DFT results

crystal, symmetry, system, theory, surface energy [J/m²]
NSc2(0001) surface, No. 166, -, r²SCAN, 1.48
Br2Co(101) surface, No. 58, -, r2SCAN+rVV10, 0.28
Br4GeMg(10-1) surface, No. 10, -, r2SCAN+rVV10, 0.17
O6Ti2V(101) surface, No. 136, "top layer half a layer of V, then O", r2SCAN+U, 1.15